[r2SCAN meta-GGA] NaLaSnS4 (#91): unit-cell volume = 752.9 Å³, number of formula units Z = 4, volume per atom = 26.89 Å³
[r2SCAN meta-GGA] KWO3 (#221): unit-cell volume (5 atoms) = 60.40 Å³
[r2SCAN meta-GGA] YbZnSn (P63mc): unit-cell volume = 136.5 Å³, number of formula units Z = 2
[B3LYP] MgIn2S4 (#74): unit-cell volume = 645.1 Å³, number of formula units Z = 4